Simulation summary

DFT-r2SCAN run on Sc2CuB6 (space group Pbam) finished: field gradient Vzz (Cu) = -1.58 ×10²¹ V/m², field gradient's asymmetry (Cu) = 0.76, quadrupole coupling size (Cu) = 8.41 MHz, highest NQR line (Cu) = 4.59 MHz
DFT-r2SCAN run on YCo2GeN (space group Cmcm) finished: field gradient Vzz (Ge) = -3.12 ×10²¹ V/m², field gradient's asymmetry (Ge) = 0.96, quadrupole coupling size (Ge) = 14.8 MHz, highest NQR line (Ge) = 2.27 MHz, field gradient Vzz (N) = 0.47 ×10²¹ V/m², field gradient's asymmetry (N) = 0.85
DFT-r2SCAN run on TiPd3Pt4 (space group I4/mmm) finished: field gradient Vzz (Ti) = -1.46 ×10²¹ V/m², field gradient's asymmetry (Ti) = 0.00, quadrupole coupling size (Ti) = 8.69 MHz, highest NQR line (Ti) = 1.86 MHz
DFT-r2SCAN run on Hf5N2 (space group C2/c) finished: field gradient Vzz (N) = 0.48 ×10²¹ V/m², field gradient's asymmetry (N) = 0.53, quadrupole coupling size (N) = 0.235 MHz, highest NQR line (N) = 0.208 MHz